tetragonal TlBa2Nb3O10 (P4/mmm, #123) | r2SCAN shifted to the HSE06 gap | refractive index in the long-wavelength limit: 2.14 | high-frequency dielectric constant: 4.58 | real refractive index (589 nm): 2.21 | long-wavelength refractive-index anisotropy: 0.026 | Δn(589 nm): 0.016 | Abbe number: 24
tetragonal CsRb2MnBr5 (I4/mcm, #140) | r2SCAN+U+rVV10 | electron density-of-states effective mass: 1.6 mₑ | Nc at 300 K: 5.1e+19 cm^-3 | energy of the next same-spin conduction band above the lowest conduction band: 0.03 eV | mh: 5.9 mₑ | m*_DOS,h: 4.3 mₑ | effective valence band density of states (300 K): 2.2e+20 cm^-3
Ba3SnTeS4 (Cmcm), S vacancy, site 8g at 0.23 0.23 0.25 | r2SCAN+rVV10 with HSE06 band edges (remark: further charges may be stable) | E(0/2+) - E_VBM: 0.71 eV | E_CBM - E(0/2+): 2.05 eV
tetragonal digallium tritelluride (I41md, #109), under biaxial strain of +1.5% in the (001) plane, other dimensions fixed | HSE | calculated Eg (direct): 1.918 eV
orthorhombic ScIn2N3 (Imm2, #44) | GGA-PBEsol (remark: doubtful) | average high-frequency dielectric constant: 7.211 | lattice thermal conductivity at 300 K, averaged over x, y and z: 45.49 W/m-K | directionally averaged lattice thermal conductivity at 300 K without isotope scattering: 45.73 W/m-K | long-wavelength index of refraction (isotropic average): 2.685
tetragonal Y5Mg4Al4 (I4/m, #87) | r²SCAN | interband part of Im ε(ω) at a photon energy of 3 eV: 11 | interband part of Im ε(ω) at a photon energy of 5 eV: 6.0
cubic Na2Se(111) deposited on hexagonal CdSe(10-10) | r2SCAN+rVV10 | W_sep: 0.42 J m-2 | shortest distance across the interface: 2.78 Å | interface dipole: -2.14 eV
tetragonal Hf2Zr2N3 (I4/mmm, #139) | MACE-MPA-0 (machine-learned potential) | lowest ω_opt(Γ) (< 0 if imaginary): 132.0 1/cm
orthorhombic CaSnGe (Cmcm, #63) | r²SCAN | optical absorption per unit volume of a small spherical particle in water between 400 and 700 nm: 21 μm²/μm³ | optical absorption per unit volume of a small spherical particle in water between 700 and 1350 nm: 5.3 μm²/μm³
tetragonal Fe2Ni3Cu (P4/mmm, #123), (110) plane strained biaxially by +0.75% | GGA-PBEsol | electronic density of states near the Fermi level (within about 0.2 eV): 0.750 states/eV per atom | spin polarisation near the Fermi level: -39.71 % | max. atomic spin moment ms: 2.523 μ_B | strain-induced change in total energy: 0.799 meV/atom | average of the two in-plane principal stresses (tension taken as positive): 1.546 GPa
orthorhombic V4Ge2N (Pbam, #55) | r²SCAN | per-atom electron population of the occupied V(3d) states: 3.9 | EF-referenced center of mass of the occupied V 3d partial DOS: -2.07 eV | per-atom electron population of the occupied Ge(4s) states: 1.4 | EF-referenced center of mass of the occupied Ge 4s partial DOS: -9.52 eV | per-atom electron population of the occupied Ge(4p) states: 3.0 | EF-referenced center of mass of the occupied Ge 4p partial DOS: -3.77 eV
VSb3Se8 (R-3m) | r2SCAN+rVV10 | G: 20.9 GPa | modulus of elasticity: 52.1 GPa | lateral contraction ratio ν: 0.25 | ρ: 5.64 g/cc | inverse volume compressibility: 27.4 GPa | Ranganathan–Ostoja-Starzewski anisotropy index: 3.4
La2GeS (I41/amd) | r2SCAN+rVV10 | Ge NQCC (absolute value): 11.6 MHz | highest nuclear quadrupole resonance frequency of germanium: 1.93 MHz | Vzz(S): 0.38 ×10²¹ V/m² | electric field gradient asymmetry η at the sulfur nucleus: 0.00 | S NQCC (absolute value): 0.637 MHz | highest nuclear quadrupole resonance frequency of sulfur: 0.318 MHz
monoclinic Cu2Te3 (C2/m, #12) | r2SCAN+rVV10 | interband part of Im ε(ω) at a photon energy of 0.5 eV: 97 | interband part of Im ε(ω) at a photon energy of 0.75 eV: 84 | interband part of Im ε(ω) at a photon energy of 1 eV: 53 | interband part of Im ε(ω) at a photon energy of 1.25 eV: 35 | interband part of Im ε(ω) at a photon energy of 1.5 eV: 25 | interband part of Im ε(ω) at a photon energy of 2 eV: 14
tetragonal Ti2PdZn5 (I4/mmm, #139) | r²SCAN | d ln M/d ln V: 0.81 | inverse volume compressibility: 122 GPa
ferroelectric LN | r2SCAN+rVV10 | bulk modulus: 122 GPa [expt.: bulk modulus 112 GPa]
KCu3Te2 (C2/m), interstitial H, in the growth that favours it most | r2SCAN with HSE06 band edges | charge-state +1 formation energy (EF at the VB maximum): 1.64 eV | charge-state 0 formation energy (EF at the VB maximum): 1.50 eV | charge-state -1 formation energy (EF at the VB maximum): 1.68 eV
rhombohedral La4ZnIn2 (R-3m, #166) | r²SCAN | Bader volume averaged over La sites: 29.4 Å^3 | Bader volume averaged over Zn sites: 27.2 Å^3 | Bader volume averaged over In sites: 43.6 Å^3
ScPdPtAl (F-43m) | r²SCAN | 3d-projected local density of states at the Fermi level per eV per scandium atom: 0.51 | 4d-projected local density of states at the Fermi level per eV per palladium atom: 0.26 | 5d-projected local density of states at the Fermi level per eV per platinum atom: 0.27 | 3p-projected local density of states at the Fermi level per eV per aluminum atom: 0.44
tetragonal Y3Co4B4C3 (I4/mmm, #139) | r²SCAN | bulk modulus: 172 GPa
rhombohedral Ca3FeRhO6 (R-3c, #167), T = 300 K | r2SCAN+U | κL,a: 3.5 W/m-K | lattice thermal conductivity κl in the b direction: 3.5 W/m-K | κ_lat (c axis): 6.2 W/m-K
monoclinic Pd6Ag3Sn (C2/m, #12) | r²SCAN | bulk modulus: 149 GPa
orthorhombic AuPd3 (Cmmm, #65) | PET-OMat-S (machine-learned potential) | bulk modulus: 158 GPa
monoclinic La4GeTeS2 (P2/m, #10) | r2SCAN+rVV10 | product of resistivity and electron mean free path along the least favourable axis: 32.3 ×10⁻¹⁶ Ω m²
cubic Cs4SrNp3O12 (Im-3m, #229) | r²SCAN | effective mass of electrons: 3.60 mₑ
triclinic Hg4Zn4Se3S5 (P1, #1) | MACE-MPA-0 (machine-learned potential) | bulk modulus: 53 GPa
orthorhombic CoPdAgIn (Pmmm, #47), +3% shear deformation between [001] and [010] | GGA-PBEsol (remark: doubtful: it relaxed to a cell whose proportions differ from the given one's by over 8%) | magnetic moment: 0.26 μ_B/atom
monoclinic Y4In2O (P21/m, #11), (001) plane strained biaxially by -2% | r²SCAN | electronic density of states near the Fermi level (within about 0.4 eV): 0.553 states/eV per atom | strain-induced change in total energy: 6.411 meV/atom | average of the two in-plane principal stresses (tension taken as positive): -1.913 GPa
tetragonal Pt4InP (P4/mmm, #123) | r²SCAN | DOS at EF with SOC: 0.30 per eV per atom
tetragonal Y3Ru2Au (P4/mmm, #123) | HSEsol | mean atomic volume: 20.0 Å^3/atom
monoclinic Co4InO8 (Cm, #8) | r2SCAN+U | magnetic moment: 0.08 μ_B/atom
amorphous Ge10Se76S14 | r2SCAN+rVV10 (remark: a learned potential made the glass) | clamped-ion relative permittivity: 6.66 | εs: 8.14